SrGa₂B₂N in I4/mmm by SevenNet-0 (machine-learned potential) => unit cell volume (Z = 2) 167.7 Å³, volume per atom 13.98 Å³
orthorhombic lanthanum vanadite by r2SCAN+U => unit-cell volume 243.4 Å³, number of atoms in the cell 20, volume per atom 12.17 Å³
Mn₂FeGeN in P4/mmm by DFT (r2SCAN) => unit cell volume 61.05 Å³, number of atoms in the cell 5, volume per atom 12.21 Å³
HgIn₂Se₂Br₃ in P1̄ by r2SCAN+rVV10 => volume of the conventional unit cell 512.3 Å³, number of atoms in the cell 16, volume per atom 32.02 Å³
Al5Sb2As3 in Cm by DFT (PBEsol) => cell volume V 504.1 Å³, number of formula units Z 2
CsKTeCl₆ in F4̄3m by DFT (PBE) => unit cell volume (36 atoms) 1198 Å³
Zr₄AuGa in I422 by DFT (PBEsol) => unit cell volume 241.4 Å³, number of atoms in the cell 12
Li₃Y₃Pd₂PtSi₃ in Cc by DFT (PBEsol) => cell volume 778.7 Å³, number of formula units Z 4, volume per atom 16.22 Å³
PuGa₃ in P6₃/mmc by DFT (r2SCAN) => cell volume V (8 atoms) 155.9 Å³, volume per atom 19.49 Å³
face-centered cubic palladium by DFT-LDA => volume of the conventional unit cell (4 atoms) 56.95 Å³, volume per atom 14.24 Å³
Ca₃Au₂Pb₃ in P6̄2m by DFT (r2SCAN) => cell volume V 212.5 Å³, number of formula units Z 1
Ca₂Ag₂Al₃Ga₃ in C2 by DFT (r2SCAN) => unit-cell volume 397.2 Å³, number of formula units Z 2
A15 Ta₃Sn by DFT (r2SCAN) => volume of the unit cell 148.2 Å³, number of formula units Z 2
In₂SiS₅ in P1 by DFT (PBEsol) => unit-cell volume (Z = 1) 215.0 Å³
Y₃ScCu₄ in P4/mmm by PET-OMat-S (machine-learned potential) => cell volume 159.5 Å³, number of atoms in the cell 8, volume per atom 19.94 Å³
MnHg₃OF₆ in P6₃mc by PBE+U => unit cell volume (22 atoms) 322.5 Å³
MgCu₂F₈ in I422 by DFT (PBEsol) => cell volume V (Z = 2) 252.4 Å³, volume per atom 11.47 Å³
YMgInSn in Pmmm by DFT (r2SCAN) => unit cell volume 97.00 Å³, number of atoms in the cell 4
C₁₂Cl₈N₄O₂ in C2/m by SevenNet-l3i5+D3(BJ) (machine-learned potential) => volume of the unit cell 820.5 Å³, number of formula units Z 2, volume per atom 15.78 Å³
TlYSiO₄ in Pnma by DFT (r2SCAN) => unit cell volume 410.2 Å³, number of formula units Z 4, volume per atom 14.65 Å³
BaGeN in R-3m by vdW-DF2 => cell volume V (hexagonal axes, Z = 6) 510.0 Å³
VNiSi in P-62m by hybrid DFT (HSE06) (remark: not the ground state) => volume of the conventional unit cell (Z = 3) 109.6 Å³
Mo₅Ge₃ in I4/mcm by PET-OMat-S (machine-learned potential) => unit-cell volume (32 atoms) 488.4 Å³
dyscrasite (Ag₃Sb) in Pmm2 by PET-MAD-S 1.6 (machine-learned potential) => unit cell volume 79.22 Å³, number of formula units Z 1
TiSn₂Se₆ in C2/m by DFT-LDA => volume of the unit cell 429.5 Å³, number of formula units Z 2
Rb₃Ta₂AsS₁₁ in Cc by hybrid DFT (HSE06) => unit cell volume (68 atoms) 1914 Å³, volume per atom 28.15 Å³
Rb₂NaMgF₆ in Fm3̄m by DFT (r2SCAN) => unit cell volume (Z = 4) 604.8 Å³
NiAg₇Al₈ in Pm3̄m by DFT-LDA => conventional cell volume (Z = 1) 241.2 Å³
NaMg₄Bi₃ in R3̄m by r2SCAN+rVV10 => unit cell volume (hexagonal axes, Z = 3) 705.8 Å³
Sr₂Ca₂Cd₂As₂SbP in Cm by vdW-DF-cx => cell volume V 534.0 Å³, number of formula units Z 2
AuAl in P21/m by revPBE+D3(BJ) (remark: doubtful: it relaxed to a cell whose proportions differ from the given one's by over 8%) => unit cell volume 130.0 Å³, number of atoms in the cell 8, volume per atom 16.26 Å³
Ag2HgAs2 in Cmcm by r2SCAN+rVV10 => unit cell volume (Z = 4) 495.6 Å³